With a learned potential, on a structure that the potential relaxed and DFT didn't, we obtain for ScBC in No. 63 a volume by a learned potential, on a structure that it relaxed and DFT didn't of 10.66 Å³ per atom, a formation energy by a learned potential, on a structure that it relaxed and DFT didn't of -0.586 eV per atom and an energy above rivals by a learned potential, on a structure that it relaxed and DFT didn't of 103 meV per atom.